Within r2SCAN, AlB₄N₅ in #119 is found to have a volume of the conventional unit cell of 133.9 Å³ and a number of atoms in the cell of 20.